Calculated properties

A sheet of LuOBr (two layers, parallel, Br over Br) was studied in rVV10, where its adhesion energy between the two layers equals 0.212 J/m2.
A sheet of Ga2TeSe (two layers, turned 180°, Se over Te) was studied in PET-MAD-S 1.6+D3(BJ) (machine-learned potential), where its adhesion energy between the two layers equals 0.165 J/m2.
A free-standing 2D crystal of GaTeSiAs (bilayer, one layer rotated by 180°, Te directly above Si) was studied in rev-vdW-DF2, where its adhesion energy between the two layers equals 0.282 J/m2.
A free-standing 2D crystal of HfSSe (parallel bilayer, Se-on-Hf stacking) was studied in r2SCAN+D3(BJ), where its adhesion energy between the two layers equals 0.287 J/m2.